r2SCAN predicts that IrSiTe (P21/c) has an energy above the convex hull of 0.0 meV/atom, a crystal binding energy relative to isolated atoms of 5.24 eV/atom, a D$_{calc}$ of 9.90 g/cm³ and a formation energy with SOC of -0.528 eV/atom.
r2SCAN gives the (021) surface plane of orthorhombic Be$_{2}$CoHoNi$_{2}$ (No. 65) an E$_{vac}$ − E$_{F}$ of 4.15 eV.
r2SCAN predicts that Fe2RuPt9 (P4/mmm) has a volume of 14.8 Å³ per atom.
r2SCAN+rVV10 predicts that amorphous SiB$_{7.5}$N$_{4}$ (2.116 g/cm3) (remark: a learned potential made the glass) has a Young's modulus of elasticity of 177.450 GPa, an average distance between bonded atoms of 1.661 Å, an E$_{form}$ of -0.435 eV/atom and a hydrostatic pressure P of -3.235 GPa.
r2SCAN predicts that monoclinic BaO$_{3}$Po (No. 11) has a m$_{h}$* (∥ a) of 0.14 m_0, a hole effective mass along b of 5.5 m_0 and an effective mass of holes along c* of 24 m_0.
G₀W₀@r2SCAN gives monoclinic CaNNa$_{21}$O$_{37}$Zr$_{12}$ (No. 8) a minimum direct G0W0 band gap (r2SCAN starting point) of 5.54 eV and a smallest vertical gap minus band gap by single-shot GW on r2SCAN orbitals of 0.02 eV.
r2SCAN+rVV10 predicts that orthorhombic C$_{6}$H$_{4}$N$_{4}$S (No. 60) has a 3p orbital population per S atom (occupied states) of 3.6 and an occupied S 3p band center relative to the valence band maximum of -4.51 eV.
r2SCAN gives GaHfSe (P4/nmm) a shortest Ga–Ga distance of 2.58 Å and a shortest Hf–Se bond length of 2.75 Å.
r2SCAN predicts that GdTl (P4/mmm) has an unscreened plasma energy of the conduction electrons of 4.09 eV, an unscreened plasma energy (minimum over polarisation directions) of 2.16 eV, an energy of the lowest-lying plasmon of 11.44 eV, a percentage of solar radiation absorbed by an opaque slab of 43 %, a T$_{vis}$ of a 10 nm film of 22 % and a width of the energy range where the principal components of Re ε differ in sign of 0.00 eV.
r2SCAN gives triclinic CaCdO$_{7}$P$_{2}$ (No. 2) an energy separation between the two highest valence bands of 0.05 eV.
r2SCAN+SOC gives holes in GaSe2 (P1) (remark: The undoped crystal's own electrons and holes change the coefficient by 10 μV/K or more up to 10¹⁸ per cm³ at 900 K, and the second set's often at heavier doping and lower temperature too. Those values hang on the gap, and on giving electrons and holes the same relaxation time. r2SCAN usually makes a gap too narrow. HSE06 gives these bands a gap of 1.57 eV) a Seebeck coefficient at 300 K and a carrier concentration of 1e+18 cm⁻³ of 581 μV/K, a Seebeck coefficient at 300 K and a carrier concentration of 1e+19 cm⁻³ of 384 μV/K, a Seebeck coefficient at 300 K and a carrier concentration of 1e+20 cm⁻³ of 196 μV/K and a Seebeck coefficient at 300 K and a carrier concentration of 1e+21 cm⁻³ of 62 μV/K.
mBEEF gives AgAlTe2 (P-4m2) a conduction-band effective mass of 0.14 m_0.
r2SCAN gives YPd2CuAl4 (R-3m) a ħω_p of 5.24 eV, a square root of the mean-square Fermi velocity of 7.31 ×10⁵ m/s, a ρ·λ of 13.8 ×10⁻¹⁶ Ω m², a minimum plasma frequency of 3.29 eV, a largest principal value of ω$_{p}$ of 5.99 eV and a product of resistivity and electron mean free path along the most favourable axis of 10.9 ×10⁻¹⁶ Ω m².
r2SCAN+rVV10 shifted to the HSE06 gap gives monoclinic S$_{3}$SeSn$_{2}$ (No. 6) a long-wavelength refractive index of 2.75, an ε$_{inf}$ of 7.57, a refractive index n (λ = 589 nm) of 3.05, a long-wavelength birefringence of 0.120, a birefringence at 589 nm of 0.088 and a direct optical absorption onset E$_{onset}$ at 1 μm⁻¹ of 2.32 eV.
r2SCAN predicts that rhombohedral CdIn$_{15}$O$_{24}$ (No. 148) has a calculated band gap E$_{g}$ of 0.00 eV.
r2SCAN predicts that Co substituting for Ca in cubic CaSiO3 perovskite (Pm-3m) (1 in 7) (remark: doubtful: the cell's symmetry or starting geometry may have kept it from a lower structure) has a calculated max. energy gap near E$_{F}$ of 2.714 eV and a calculated energy separation between the highest filled and lowest empty states of 1.914 eV.
r2SCAN predicts that rhombohedral InNi$_{8}$Sc$_{3}$ (No. 160) has an imaginary part of the interband dielectric function at 3 eV of 12 and an imaginary part of the interband dielectric function at 5 eV of 7.9.
BEEF-vdW predicts that tetragonal MoSc$_{2}$W (No. 99) has an E$_{f}$ of 0.05 eV/atom.
r2SCAN+rVV10 gives tetragonal GdKSe$_{4}$ (No. 125) a shortest Se–Se distance of 2.40 Å, a shortest Gd–Se bond length of 2.99 Å and a shortest K–Se bond length of 3.39 Å.
r2SCAN, from the Fermi surface predicts that cubic PoSc (No. 225) has an average plasma frequency ω$_{p}$ of 3.79 eV.
r2SCAN+SOC gives rhombohedral In$_{3}$S$_{8}$TiY$_{3}$ (No. 166) (remark: The undoped crystal's own electrons and holes change the coefficient by 10 μV/K or more up to 10¹⁹ per cm³ at 300 K, up to 10¹⁹ at 600 K and up to 10²⁰ at 900 K, and the second set's often at heavier doping and lower temperature too. Those values hang on the gap, and on giving electrons and holes the same relaxation time. r2SCAN usually makes a gap too narrow. HSE06 gives these bands a gap of 0.30 eV) a S (undoped, τ ∝ 1/DOS, 300 K) of 111 μV/K, a S (undoped, τ ∝ 1/DOS, 600 K) of 107 μV/K and a S (undoped, τ ∝ 1/DOS, 900 K) of 99 μV/K.
r2SCAN+rVV10 gives C6H4N10S2Zn (C2/c) a calculated band gap E$_{g}$ of 1.51 eV.
r2SCAN with HSE06 band edges predicts that crystalline Au deposited on a-ZrO$_{2}$, interfacial oxygen 2 nm⁻² (remark: a learned potential made the glass; doubtful) has a p-type Schottky barrier of 2.204 eV.
r2SCAN+rVV10 predicts that Al(111) on SnO2(101) (rutile structure) (remark: this method failed its lab check) has a W$_{sep}$ of 2.40 J m-2, a work of adhesion W$_{ad}$ (at most 2γ_metal) of 2.06 J m-2 and a θ$_{c}$ of 0 deg.
r2SCAN+rVV10 predicts that monoclinic Hg$_{3}$K$_{2}$S$_{8}$Si$_{2}$ (No. 5) has a V$_{zz}$ at the K nucleus of -0.47 ×10²¹ V/m², an EFG asymmetry (K) of 0.74, an unsigned quadrupole coupling constant (QCC) of K of 0.692 MHz, a highest zero-field quadrupole resonance frequency of the K nuclei of 0.376 MHz, a V$_{zz}$ at the Si nucleus of 1.43 ×10²¹ V/m² and an EFG asymmetry (Si) of 0.99.
r2SCAN predicts that tetragonal Ag$_{3}$S$_{4}$Sb (No. 121) has a K/G of 4.58, a longitudinal sound velocity v$_{L}$ of 3.76 km/s, a shear wave velocity of 1.55 km/s, an average speed of sound of 1.75 km/s, a Debye temperature θ$_{D}$ of 180 K and a κ$_{L}$,min of 0.46 W m-1 K-1.
r2SCAN+U gives orthorhombic CuF$_{6}$Sr$_{2}$ (No. 32) a 3d orbital population per Cu atom (occupied states) of 9.1, an occupied Cu 3d band center relative to the valence band maximum of -2.43 eV, a 2p orbital population per F atom (occupied states) of 5.8 and an occupied F 2p band center relative to the valence band maximum of -1.90 eV.
RPA predicts that CsCl-type LuPd (Pm-3m) (on the r2SCAN structure) has an E$_{f}$ of -0.93 eV/atom.
r2SCAN gives tetragonal F$_{6}$MgPa (No. 87) a protactinium site moment of 0.79 μB.
r2SCAN gives UWB4 (Pbam) a V$_{zz}$ at the W nucleus of 8.98 ×10²¹ V/m² and an EFG asymmetry (W) of 0.89.
r2SCAN gives TlDy6S4 (Cmcm) an E$_{f}$ of -1.80 eV/atom.
r2SCAN gives orthorhombic CuLa$_{5}$O$_{7}$S$_{5}$Ti$_{2}$ (No. 62) an E$_{f}$ of -3.00 eV/atom.